germanium nitride in Pbcn, orthorhombic by r2SCAN → cell volume (Z = 4) 369.0 Å³
WPtNi in I4mm, tetragonal by MACE-MPA-0 (machine-learned potential) → cell volume (Z = 2) 84.57 Å³, volume per atom 14.10 Å³
LaSbP2 in Cm, monoclinic by r2SCAN → cell volume (Z = 2) 198.2 Å³
Ga5AlN6 in P31m, trigonal by MACE-MPA-0 (machine-learned potential) → cell volume (Z = 1) 138.2 Å³